Computed values

[r2SCAN] ilmenite-type ZnGeO3 (R-3): ⟨ε_static⟩ = 13.5, mean energy ⟨ħω⟩ of the polar phonon modes = 72 meV, average phonon energy = 49 meV